Calculated properties

an optimally tuned hybrid with spin-orbit coupling predicts that BiF₅Hg₂ [Pmc2₁, orthorhombic] has a computed band gap E_g of 5.07 eV. DFT (r2SCAN) gives As₃CsCu₂Ti₂ [P4̄m2, tetragonal] a computed band gap E_g of 0.00 eV. hybrid DFT (HSE06) predicts that P₄Si₂W [P6₃/mmc, hexagonal] has a computed band gap E_g of 1.10 eV. RPBE predicts that dolomite C₂CaMgO₆ [R3̄, rhombohedral] (under an applied pressure of 4 GPa) has a computed band gap E_g of 5.04 eV. DFT (PBE) predicts that AuS₂V [P6₃/mmc, hexagonal] has a computed band gap E_g of 0.00 eV. r2SCAN+rVV10 predicts that Fe₃Te₃Tl [P6₃/m, hexagonal] has a computed band gap E_g of 0.00 eV. hybrid DFT (HSE06) predicts that Cs2SnBr2Cl4 [I4/mmm] has a computed band gap E_g of 3.15 eV. DFT (r2SCAN) gives MoSe₃Te₅W₃ [Pm, monoclinic] a computed band gap E_g of 0.00 eV. RPBE gives GeSiSn₂ [P4̄m2, tetragonal] (under uniaxial strain of +1% in the [001] direction) a computed band gap E_g of 0.00 eV. an optimally tuned hybrid with spin-orbit coupling gives CaZrF₆ (calcium zirconium hexafluoride) [P4₂/m, tetragonal] a computed band gap E_g of 11.68 eV. DFT (PBE) predicts that AgBiCl₂S [Cmcm, orthorhombic] has a computed band gap E_g of 0.88 eV. When RbBr (Fm-3m) is measured, the band gap is 7.4 eV (rocksalt). WC gives B1 rubidium bromide a computed band gap E_g of 4.28 eV. Experiment gives TaO2F (Pm-3m) an optical gap of 4.1 eV (powder, diffuse reflectance). hybrid DFT (HSE06) predicts that TaO₂F (tantalum dioxide fluoride) [P4/mmm, tetragonal] has a computed band gap E_g of 3.07 eV. In the lab, CsB3O5 (P212121) shows an optical gap of 7.42 eV (absorption edge). hybrid DFT (HSE06) predicts that CsB₃O₅ (caesium triborate) [P2₁2₁2₁, orthorhombic] has a computed band gap E_g of 7.22 eV. DD-r2SCANH with spin-orbit coupling gives CsPaS₃ [Pm3̄m, cubic] a computed band gap E_g of 1.97 eV. hybrid DFT (HSE06) predicts that BaHg2CdS4 [I222] has a computed band gap E_g of 2.37 eV. G0W0 with spin-orbit coupling predicts that KBr₃ (potassium tribromide) [Pnnm, orthorhombic] has a computed band gap E_g of 4.59 eV. DFT (PBE) predicts that LaNbO₈Si₂ [I4̄m2, tetragonal] (same cell size and shape as YSi₂NbO₈) has a computed band gap E_g of 2.36 eV. PBEsol+D3(BJ) gives Be₂SSe [P4̄m2, tetragonal] (remark: doubtful: the pseudopotential, basis or grid may have caused an error) a computed band gap E_g of 3.49 eV. HSEsol gives CaCo₄MgO₈ [Amm2, orthorhombic] a computed band gap E_g of 2.87 eV. Experimentally, ZnSe (F-43m) at ambient pressure has a band gap of 2.8 eV (0 K). HSE06@PBE gives zinc-blende ZnSe [F-43m] (at 2 GPa) a computed band gap E_g of 2.53 eV. PBEsol0 gives double perovskite barium magnesium tungstate a computed band gap E_g of 4.97 eV. GW (G0W0 from PBE) predicts that LiNbO₂ (lithium niobite) [P6₃/mmc, hexagonal] (+1.5% equibiaxial strain in (0001), other strain components zero) has a computed band gap E_g of 2.33 eV. In experiments on unstrained ZnS (sphalerite, F-43m), the band gap is 3.6 eV. GLLB-SC predicts that sphalerite (zinc monosulfide) (under uniaxial strain of -0.75% in the [111] direction) has a computed band gap E_g of 3.73 eV.